Calculated properties

Ag3Au [Cmmm] by PET-OMat-S (machine-learned potential) → unit cell volume (Z = 2) 142.6 Å³, volume per atom 17.83 Å³
ZnZr3 [Pm-3m] by DFT (LDA) → unit cell volume (Z = 1) 76.36 Å³
GaZnCd4N2 [P-6m2] by hybrid DFT (HSE06) → unit cell volume (8 atoms) 139.9 Å³
Zn12Cr [Im-3] by PET-OMat-S (machine-learned potential) (remark: not the ground state) → unit cell volume 403.1 Å³, number of formula units Z 2
Zn7CaO8 [P3m1] by vdW-DF3-opt2 → unit cell volume (Z = 1) 201.1 Å³
HfZr2MoN4 [Pmmm] by DFT (r2SCAN) → unit cell volume (Z = 1) 91.95 Å³
Rh7W [Fm-3m] by DFT (r2SCAN) → unit cell volume (Z = 4) 444.8 Å³, volume per atom 13.90 Å³
Cu2VTe3Se [Cm] by r2SCAN+D3(BJ) → unit cell volume 367.1 Å³, number of atoms in the cell 14
GaAl5As6 [Pmm2] by DFT (PBEsol) → unit cell volume (12 atoms) 274.7 Å³, volume per atom 22.89 Å³
PtScSr [P4/nmm] by DFT (r2SCAN) → unit cell volume (Z = 2) 162.7 Å³
CuMnO2 [C2/m] by r2SCAN+rVV10 → unit cell volume 90.32 Å³, number of formula units Z 2, volume per atom 11.29 Å³
rutile hafnium dioxide [P42/mnm] by hybrid DFT (HSE06) → unit cell volume 75.48 Å³, number of formula units Z 2, volume per atom 12.58 Å³
Ga3PAsSb [Imm2] by DFT (r2SCAN) → unit cell volume 285.3 Å³, number of formula units Z 2
Sc2Te2ClI [P3m1] by optB88-vdW → unit cell volume 185.9 Å³, number of formula units Z 1
InCu3Au2 [P-62m] by PET-OMat-S (machine-learned potential) → unit cell volume (6 atoms) 94.86 Å³
Zn2HgCdS4 [P3m1] by MACE-MPA-0 (machine-learned potential) → unit cell volume (8 atoms) 186.5 Å³
Ge3As2P [C2/m] by MACE-MPA-0+D3(BJ) (machine-learned potential) → unit cell volume (24 atoms) 533.3 Å³, volume per atom 22.22 Å³
Ga3P2As [P3m1] by DFT (PBEsol) → unit cell volume 125.4 Å³, number of atoms in the cell 6
WLiO3 [Pm-3m] by SevenNet-l3i5 (machine-learned potential) → unit cell volume 62.03 Å³, number of atoms in the cell 5
Zr5C2N3 [C2/m] by DFT (r2SCAN) → unit cell volume (20 atoms) 249.7 Å³, volume per atom 12.48 Å³
Nb2SbO6F [Imma] by DFT (r2SCAN) → unit cell volume (40 atoms) 565.2 Å³
Sr2LuAsO6 [C2/m] by SevenNet-0 (machine-learned potential) → unit cell volume 258.7 Å³, number of atoms in the cell 20
fluorite-type lutetium dihydride by MS2 → unit cell volume (Z = 4) 123.5 Å³
SnAlSe2 [I4/mcm] by r2SCAN+rVV10 → unit cell volume 417.0 Å³, number of atoms in the cell 16, volume per atom 26.06 Å³
Sc2TiAl [P63/mcm] by DFT (r2SCAN) → unit cell volume (Z = 6) 480.2 Å³
delta-yttrium sesquisulfide by vdW-DF2 → unit cell volume (Z = 6) 762.0 Å³
NiAl2 [I4/mcm] by DFT (r2SCAN) → unit cell volume (Z = 4) 162.6 Å³
ordered In0.25Al0.75N [C2/m] by DFT (PBEsol) → unit cell volume 353.8 Å³, number of atoms in the cell 32
BeBrF [Cmc21] by hybrid DFT (HSE06) → unit cell volume 267.4 Å³, number of atoms in the cell 12
Al2CuAgSe2Te2 [C2] by DFT (r2SCAN) → unit cell volume 415.2 Å³, number of atoms in the cell 16
ScY2LaO6 [P3m1] by MACE-MPA-0 (machine-learned potential) → unit cell volume 139.2 Å³, number of formula units Z 1
Mn5Ga2Sn [I-4m2] by PET-OMat-S (machine-learned potential) (remark: not the ground state) → unit cell volume (16 atoms) 220.6 Å³, volume per atom 13.79 Å³